Ti1 Zn6 (#166)
functional: DFT (r2SCAN)
bare intraband plasma frequency ħω_p: 4.48 eV
smallest principal Drude plasma energy ħω_p: 4.13 eV
lowest volume plasmon energy Ep: 13.23 eV
solar absorptance αs (opaque): 46 %
daylight transmittance of a 10 nm film: 30 %
bandwidth of hyperbolic dispersion: 0.00 eV